Simulation summary

La4Sc2O9 (P3m1) by r²SCAN => volume 14.7 A^3/atom
Bi (I4/mmm) by r²SCAN+rVV10 => DOS at the Fermi level (SOC included) 0.67 per eV per atom